First-principles data

According to r2SCAN+rVV10 with HSE06 band edges, the Os(0001)/ZrSiO₄(101) (zircon structure) interface has an Ec − EF at the interface of 3.30 eV. At the r²SCAN level, Na3LiTeO5 (P-1) shows an average partial charge on sodium by Bader partitioning of 0.87 e, an average partial charge on lithium by Bader partitioning of 0.90 e, an average partial charge on tellurium by Bader partitioning of 3.33 e and an average partial charge on oxygen by Bader partitioning of -1.37 e. At the r²SCAN level, the (001) surface of PuIr2Si2 (P4/nmm) (ending in Pu over Ir) shows a vacuum work function of 2.4 eV. According to r2SCAN+U, CsF₆Fe₃O₆Se₂ (P-3m1) (T/K = 300) has a median mean free path of heat-carrying phonons of 5.6 nm, a median heat-carrier speed of 2.3 km/s and a median heat-carrier lifetime of 2.5 ps. At the MACE-MPA-0 (machine-learned potential) level, CdNaO₄P (I-4) shows a softest optical mode frequency at q = 0 (negative if unstable) of 106.6 1/cm. According to PBEsol, Zr6N (P-31m) (+0.5% uniaxial strain along [11-20]) has an electronic density of states near the Fermi level (within about 0.2 eV) of 0.901 states/eV per atom, an E_strain of 0.198 meV/atom and a uniaxial normal stress (compression negative) of 0.714 GPa. At the r²SCAN level, AgFeS2 (I-42d) shows a C11 of 85.9 GPa, a C12 of 60.9 GPa, a C13 of 57.8 GPa, a C33 of 75.2 GPa, a C44 of 19.4 GPa and a C66 of 21.7 GPa. According to r2SCAN+rVV10, C₂H₂F₅N₃S (P2₁/c) has an electron effective mass along b of 1.8 m_0, an electron effective mass at 2° from c* of 1.8 m_0 and an electron effective mass me* at 2° from a of 2.6 m_0. According to r²SCAN, Al₂NiTa₆ (P-62m) has a minimum Ta–Ni interatomic distance of 2.48 angstrom and a minimum Ta–Al interatomic distance of 2.72 angstrom. According to r²SCAN, Sc5Rh6In (Cmmm) has an interband contribution to ε2 at 0.5 eV of 79, an interband contribution to ε2 at 0.75 eV of 53, an interband contribution to ε2 at 1 eV of 48, an interband contribution to ε2 at 1.25 eV of 32, an interband contribution to ε2 at 1.5 eV of 21 and an interband contribution to ε2 at 2 eV of 12. According to r2SCAN+rVV10 with HSE06 band edges, Cᵢ in tungstenite (S₂W) (P6₃/mmc) has a number of unpaired electrons per defect of charge -1 of 1 and a number of unpaired electrons per defect of charge -2 of 0.00. According to PBEsol, a (0001) slab of Au₄Nb (approximately 12 Å thick, {111} in cubic notation, with nickel replacing the outermost gold) has a vacuum work function of 4.9 eV.